Calculated properties

## CaSnVF6 (P-31c)
r²SCAN+U results
electron effective mass in the ab plane: 0.99 m_0
electron m* (∥ c): 0.70 m_0